Calculated properties

## tetragonal NbHf₃N₄ (space group I4/mmm)
PET-OMAD-S (machine-learned potential) results
unit-cell volume (16 atoms): 178.6 Å³

## orthorhombic Ga₂NiSc₅ (space group Pbam)
r2SCAN results
unit-cell volume (16 atoms): 314.4 Å³
volume per atom: 19.65 Å³

## monoclinic ordered NiPtGe₀.₅Si₁.₅ (space group Pm)
PET-OMat-S (machine-learned potential) results
unit-cell volume (8 atoms): 113.8 Å³

## Sr2HfAlO6 (space group Fm-3m)
OFR2 results
unit-cell volume: 488.8 Å³
number of formula units Z: 4
volume per atom: 12.22 Å³